Computed values

LaRhI in P3̄m1 by vdW-DF-cx => cell volume (6 atoms) 185.9 Å³
Pt₂MoO₄ in R3̄m by r2SCAN => cell volume (hexagonal axes) 551.5 Å³, number of formula units Z 6
Pd₄Al₃Ga in Im3̄m by PBEsol => cell volume 226.1 Å³, number of formula units Z 2
LaFeSi in P6̄m2 by r2SCAN => cell volume 66.75 Å³, number of formula units Z 1
Li₃OF in R3c by r2SCAN => cell volume (hexagonal axes, 30 atoms) 267.9 Å³
bcc titanium by rev-vdW-DF2 => cell volume 33.69 Å³, number of atoms in the cell 2
SiGeC₂ in Cm by PET-MAD-S 1.6+D3(BJ) (machine-learned potential) => cell volume 352.6 Å³, number of formula units Z 8, volume per atom 11.02 Å³
C₂₂H₁₂S₄ in P1̄ by PET-OMat-S+D3(BJ) (machine-learned potential) => cell volume 818.9 Å³, number of atoms in the cell 76